Simulation summary

Calculations on CuAu-ordered Ga2AsP with r2SCAN yield a volume at 300 K of 21.60 Å³/atom, a density at 300 K of 4.71 g/cm³, a static bulk modulus of 80 GPa, a bulk modulus at 0 K of 79 GPa, a bulk modulus at 300 K of 78 GPa and a heat capacity at constant pressure at 300 K of 90.4 J/(mol K).
Calculations on NiIrSn2 (P-3m1) with r2SCAN yield an energy above hull of 15 meV/atom, a cohesive energy of 4.82 eV/atom, a states at Fermi level of 0.43 per eV per atom, an unenhanced Sommerfeld coefficient of 4.00 mJ/(mol K²), a density of 11.07 g/cm³ and a formation energy with spin-orbit coupling of -0.235 eV/atom.
With r2SCAN, we obtain for Ba2Sn5Ge (I4mm) an energy above hull of 113 meV/atom, a cohesive energy of 3.44 eV/atom, a states at Fermi level of 0.42 per eV per atom, an unenhanced Sommerfeld coefficient of 7.92 mJ/(mol K²), a density of 6.00 g/cm³ and a formation energy with spin-orbit coupling of -0.409 eV/atom.
Calculations on Ti3VC3 (Cmcm) with r2SCAN yield an energy above hull of 78 meV/atom, a cohesive energy of 6.76 eV/atom, a states at Fermi level of 0.27 per eV per atom, an unenhanced Sommerfeld coefficient of 4.55 mJ/(mol K²) and a density of 4.90 g/cm³.
Calculations on MgCdSeTe (I2_12_12_1) with PBEsol yield a lowest optical phonon at the zone centre (negative if imaginary) of 42.81 cm⁻¹, a mean linear thermal expansion coefficient at 300 K of 3.549 10⁻⁶/K, a mean Grüneisen parameter at 300 K of 0.357, a heat capacity at constant pressure at 300 K of 95.08 J/(mol K) and an entropy at 298.15 K of 164.04 J/(mol K).
With r2SCAN, we obtain for Y4InSi (P2_1/m) an energy above hull of 61 meV/atom, a cohesive energy of 4.46 eV/atom, a states at Fermi level of 0.60 per eV per atom, an unenhanced Sommerfeld coefficient of 8.46 mJ/(mol K²) and a density of 5.04 g/cm³.
Calculations on Sc2Ni2Zn (Immm) (P = 2 GPa) with PBEsol+DMFT yield an electronic heat capacity coefficient γ of 7.920 mJ/(mol K²).
With r2SCAN, we obtain for CeCrB4 (Pbam) an energy above hull of 0.0 meV/atom, a cohesive energy of 5.96 eV/atom, a states at Fermi level of 0.62 per eV per atom, an unenhanced Sommerfeld coefficient of 8.82 mJ/(mol K²) and a density of 6.35 g/cm³.
Calculations on K6Si2O7 (P2_1/c) with r2SCAN yield an isochoric heat capacity (50 K) of 80 J/(mol K), an isochoric heat capacity (100 K) of 172 J/(mol K), an isochoric heat capacity (200 K) of 255 J/(mol K), an isochoric heat capacity (298 K) of 296 J/(mol K), an isochoric heat capacity (600 K) of 345 J/(mol K) and an isochoric heat capacity (1000 K) of 363 J/(mol K).
With PBEsol+DMFT, we obtain for VCoGe2 (P4/nmm) an electronic heat capacity coefficient γ of 10.196 mJ/(mol K²).
With PBEsol+DMFT, we obtain for CaTiMnP2 (I-4m2) an electronic heat capacity coefficient γ of 15.615 mJ/(mol K²).
Calculations on BaSrCu2S2F2 (P4mm) with r2SCAN yield a vibrational entropy (50 K) of 36.0 J/(mol K), a vibrational entropy (100 K) of 101.6 J/(mol K), a vibrational entropy (200 K) of 206.4 J/(mol K), a vibrational entropy (298 K) of 278.4 J/(mol K), a vibrational entropy (600 K) of 412.8 J/(mol K) and a vibrational entropy (1000 K) of 513.6 J/(mol K).
Calculations on BaAuZn3 (I4mm) with r2SCAN yield an energy above hull of 54 meV/atom, a cohesive energy of 2.35 eV/atom, a states at Fermi level of 0.50 per eV per atom, an unenhanced Sommerfeld coefficient of 5.95 mJ/(mol K²), a density of 7.94 g/cm³ and a formation energy with spin-orbit coupling of -0.382 eV/atom.
Calculations on VSn4S4Se6 (P3m1) with PBEsol+DMFT yield an electronic heat capacity coefficient γ of 80.85 mJ/(mol K²).
With r2SCAN, we obtain for SrNiRuB2 (I-4m2) an energy above hull of 0.0 meV/atom, a cohesive energy of 5.45 eV/atom, a states at Fermi level of 0.12 per eV per atom, an unenhanced Sommerfeld coefficient of 1.45 mJ/(mol K²) and a density of 5.94 g/cm³.
Calculations on Co3Ni2Pt3 (Immm) with r2SCAN yield an energy above hull of 28 meV/atom, a cohesive energy of 5.17 eV/atom, a states at Fermi level of 0.74 per eV per atom, an unenhanced Sommerfeld coefficient of 13.92 mJ/(mol K²), a density of 14.36 g/cm³ and a formation energy with spin-orbit coupling of -0.092 eV/atom.